Computed values

| crystal | symmetry | theory | remark | CoPdMnNi–FePdMnNi mixing energy (R-3m endmembers as reference) [meV atom⁻¹] |
|---|---|---|---|---|
| Ni2Mn2Pd2CoFe | P2/m | HSE06 | doubtful: it includes the strain energy of another functional's geometry | -84.08 |